Calculated properties

[r2SCAN+rVV10] barium gold phosphide (Ba3Au4P2) (C2/m): energy above hull (E_hull) = 28 meV per atom, cohesive energy Ec = 4.15 eV/atom, total density of states (TDOS) at EF = 0.19 per eV per atom, band value of the electronic specific heat coefficient = 3.96 mJ/(mol K²), density ρ = 8.90 g/cm^3, formation energy per atom including spin-orbit coupling = -0.923 eV/atom
[r2SCAN meta-GGA] Hf-Ni-Pt compound Hf2NiPt (Amm2): energy above hull (E_hull) = 20 meV per atom, cohesive energy Ec = 6.61 eV/atom, total density of states (TDOS) at EF = 0.50 per eV per atom, band value of the electronic specific heat coefficient = 4.76 mJ/(mol K²), density ρ = 14.53 g/cm^3, formation energy per atom including spin-orbit coupling = -0.847 eV/atom
[r2SCAN meta-GGA] HfTaW14 (Cmmm): energy above hull (E_hull) = 40 meV per atom, cohesive energy Ec = 7.89 eV/atom, total density of states (TDOS) at EF = 0.35 per eV per atom, band value of the electronic specific heat coefficient = 13.4 mJ/(mol K²), density ρ = 18.75 g/cm^3, formation energy per atom including spin-orbit coupling = -0.017 eV/atom
[r2SCAN meta-GGA] Ti4Mo2Si3C3 (C2/c): energy above hull (E_hull) = 122 meV per atom, cohesive energy Ec = 6.24 eV/atom, total density of states (TDOS) at EF = 0.47 per eV per atom, band value of the electronic specific heat coefficient = 13.2 mJ/(mol K²), density ρ = 5.47 g/cm^3
[r2SCAN meta-GGA] ScPtP (Pnma): energy above hull (E_hull) = 0.0 meV per atom, cohesive energy Ec = 5.72 eV/atom, total density of states (TDOS) at EF = 0.05 per eV per atom, band value of the electronic specific heat coefficient = 0.39 mJ/(mol K²), density ρ = 9.50 g/cm^3, formation energy per atom including spin-orbit coupling = -1.337 eV/atom
[r2SCAN meta-GGA] CaRuIrSi2 (I-4m2): energy above hull (E_hull) = 0.0 meV per atom, cohesive energy Ec = 5.90 eV/atom, total density of states (TDOS) at EF = 0.49 per eV per atom, band value of the electronic specific heat coefficient = 5.75 mJ/(mol K²), density ρ = 7.71 g/cm^3, formation energy per atom including spin-orbit coupling = -0.918 eV/atom
[r2SCAN meta-GGA] La-Ni-Zn compound La12Ni5Zn (Immm): energy above hull (E_hull) = 8 meV per atom, cohesive energy Ec = 4.21 eV/atom, total density of states (TDOS) at EF = 0.85 per eV per atom, band value of the electronic specific heat coefficient = 36.2 mJ/(mol K²), density ρ = 6.59 g/cm^3
[r2SCAN meta-GGA] Y3As2S (P-3m1): energy above hull (E_hull) = 13 meV per atom, cohesive energy Ec = 5.51 eV/atom, total density of states (TDOS) at EF = 0.25 per eV per atom, band value of the electronic specific heat coefficient = 3.54 mJ/(mol K²), density ρ = 5.28 g/cm^3
[r2SCAN meta-GGA] Ta3Ni20B6 (Fm-3m): energy above hull (E_hull) = 0.0 meV per atom, cohesive energy Ec = 5.69 eV/atom, total density of states (TDOS) at EF = 0.63 per eV per atom, band value of the electronic specific heat coefficient = 43.5 mJ/(mol K²), density ρ = 10.24 g/cm^3, formation energy per atom including spin-orbit coupling = -0.380 eV/atom
[r2SCAN meta-GGA] gallium chromium vanadium selenide (GaCr2V2Se8) (Imm2): energy above hull (E_hull) = 9 meV per atom, cohesive energy Ec = 3.89 eV/atom, total density of states (TDOS) at EF = 0.12 per eV per atom, band value of the electronic specific heat coefficient = 3.5 mJ/(mol K²), density ρ = 5.41 g/cm^3
[r2SCAN meta-GGA] Ba-Ni-Ag-Au compound Ba8NiAgAu2 (P2/m): energy above hull (E_hull) = 42 meV per atom, cohesive energy Ec = 2.85 eV/atom, total density of states (TDOS) at EF = 0.80 per eV per atom, band value of the electronic specific heat coefficient = 22.6 mJ/(mol K²), density ρ = 4.78 g/cm^3, formation energy per atom including spin-orbit coupling = -0.294 eV/atom
[r2SCAN+rVV10] LiBiSn2Se4 (P2/m): energy above hull (E_hull) = 45 meV per atom, cohesive energy Ec = 3.35 eV/atom, total density of states (TDOS) at EF = 0.03 per eV per atom, band value of the electronic specific heat coefficient = 0.56 mJ/(mol K²), density ρ = 6.29 g/cm^3, formation energy per atom including spin-orbit coupling = -0.581 eV/atom
[r2SCAN meta-GGA] cobalt aluminum silicide (Co3Al3Si) (R-3m): energy above hull (E_hull) = 93 meV per atom, cohesive energy Ec = 4.64 eV/atom, total density of states (TDOS) at EF = 0.36 per eV per atom, band value of the electronic specific heat coefficient = 5.95 mJ/(mol K²), density ρ = 5.47 g/cm^3
[r2SCAN meta-GGA] PrPtGa (Pnma) (remark: 4f levels left out): energy above hull (E_hull) = 0.0 meV per atom, total density of states (TDOS) at EF = 0.54 per eV per atom, band value of the electronic specific heat coefficient = 3.84 mJ/(mol K²), density ρ = 10.64 g/cm^3, formation energy per atom including spin-orbit coupling = -1.087 eV/atom
[r2SCAN meta-GGA] Nb-Fe-Cu compound Nb6FeCu (I4/mmm): energy above hull (E_hull) = 96 meV per atom, cohesive energy Ec = 5.81 eV/atom, total density of states (TDOS) at EF = 0.96 per eV per atom, band value of the electronic specific heat coefficient = 18.16 mJ/(mol K²), density ρ = 8.50 g/cm^3
[r2SCAN meta-GGA] Ca-Au-Bi compound CaAu2Bi (Fm-3m): energy above hull (E_hull) = 111 meV per atom, cohesive energy Ec = 3.31 eV/atom, total density of states (TDOS) at EF = 0.50 per eV per atom, band value of the electronic specific heat coefficient = 4.76 mJ/(mol K²), density ρ = 11.57 g/cm^3, formation energy per atom including spin-orbit coupling = -0.475 eV/atom
[r2SCAN+rVV10] antiperovskite Nd3SnN (Pm-3m) (remark: 4f levels left out): energy above hull (E_hull) = 0.0 meV per atom, total density of states (TDOS) at EF = 0.57 per eV per atom, band value of the electronic specific heat coefficient = 6.70 mJ/(mol K²), density ρ = 7.59 g/cm^3, formation energy per atom including spin-orbit coupling = -1.145 eV/atom
[r2SCAN meta-GGA] titanium palladium nitride (Ti6PdN) (P-1): energy above hull (E_hull) = 86 meV per atom, cohesive energy Ec = 5.26 eV/atom, total density of states (TDOS) at EF = 0.85 per eV per atom, band value of the electronic specific heat coefficient = 15.92 mJ/(mol K²), density ρ = 5.60 g/cm^3
[r2SCAN+rVV10] Ag3 Br2 Cl6 Ir1 (C2/m): energy above hull (E_hull) = 0.0 meV per atom, cohesive energy Ec = 2.93 eV/atom, total density of states (TDOS) at EF = 0.68 per eV per atom, band value of the electronic specific heat coefficient = 19.2 mJ/(mol K²), density ρ = 5.29 g/cm^3, formation energy per atom including spin-orbit coupling = -0.612 eV/atom
[r2SCAN meta-GGA] calcium magnesium rhodium germanide (CaMgRh2Ge2) (P-3m1): energy above hull (E_hull) = 38 meV per atom, cohesive energy Ec = 4.46 eV/atom, total density of states (TDOS) at EF = 0.52 per eV per atom, band value of the electronic specific heat coefficient = 7.38 mJ/(mol K²), density ρ = 6.31 g/cm^3
[r2SCAN meta-GGA] La-Ag-In compound La2Ag6In (P-3m1): energy above hull (E_hull) = 55 meV per atom, cohesive energy Ec = 3.32 eV/atom, total density of states (TDOS) at EF = 0.50 per eV per atom, band value of the electronic specific heat coefficient = 10.62 mJ/(mol K²), density ρ = 8.46 g/cm^3
[r2SCAN meta-GGA] Y-Fe-Ni compound Y2Fe2Ni15 (R-3m): energy above hull (E_hull) = 40 meV per atom, cohesive energy Ec = 4.79 eV/atom, total density of states (TDOS) at EF = 0.91 per eV per atom, band value of the electronic specific heat coefficient = 40.9 mJ/(mol K²), density ρ = 8.25 g/cm^3
[r2SCAN meta-GGA] chromium iron germanide (CrFe6Ge) (P4/mmm): energy above hull (E_hull) = 116 meV per atom, cohesive energy Ec = 4.35 eV/atom, total density of states (TDOS) at EF = 0.91 per eV per atom, band value of the electronic specific heat coefficient = 17.12 mJ/(mol K²), density ρ = 7.97 g/cm^3
[r2SCAN meta-GGA] Ba-Pd-Zn compound BaPdZn11 (C2/m): energy above hull (E_hull) = 98 meV per atom, cohesive energy Ec = 1.90 eV/atom, total density of states (TDOS) at EF = 0.41 per eV per atom, band value of the electronic specific heat coefficient = 12.5 mJ/(mol K²), density ρ = 7.36 g/cm^3